Calculated properties

1. BeCdSe$_{2}$ (space group I$\bar{4}$2d), temperature: 300: hybrid DFT (HSE06) lattice part of the thermal conductivity parallel to c at 300 K (Boltzmann transport theory, HSE06 hybrid DFT) 6.94 W m-1 K-1
2. OZn, temperature: 300: hybrid DFT (HSE06) lattice part of the thermal conductivity parallel to c at 300 K (Boltzmann transport theory, HSE06 hybrid DFT) 58.63 W m-1 K-1; vs expt.: thermal conductivity 54 W/(m K) (single crystal, along c, 300 K)
3. S$_{3}$Zr (space group P2$_{1}$/m), temperature: 300: HSE06+D3 lattice part of the thermal conductivity parallel to c at 300 K (Boltzmann transport theory, HSE06 hybrid DFT) 2.53 W m-1 K-1
4. HfSe$_{2}$ (space group P$\bar{3}$m1), temperature: 300: HSE06+D3 lattice part of the thermal conductivity parallel to c at 300 K (Boltzmann transport theory, HSE06 hybrid DFT) 3.21 W m-1 K-1
5. CaO$_{3}$S (space group R$\bar{3}$), temperature: 300: hybrid DFT (HSE06) lattice part of the thermal conductivity parallel to c at 300 K (Boltzmann transport theory, HSE06 hybrid DFT) 2.34 W m-1 K-1
6. BeO$_{4}$Y$_{2}$ (space group Pnma), temperature: 300: hybrid DFT (HSE06) lattice part of the thermal conductivity parallel to c at 300 K (Boltzmann transport theory, HSE06 hybrid DFT) 3.64 W m-1 K-1
7. dolomite-type B$_{2}$MgO$_{6}$Sn, temperature: 300, grain: 1000: hybrid DFT (HSE06) lattice part of the thermal conductivity parallel to c at 300 K (Boltzmann transport theory, HSE06 hybrid DFT) 10.73 W m-1 K-1
8. SrLaAlSiO6 (space group F-43m), temperature: 300: hybrid DFT (HSE06) lattice part of the thermal conductivity parallel to c at 300 K (Boltzmann transport theory, HSE06 hybrid DFT) 12.38 W m-1 K-1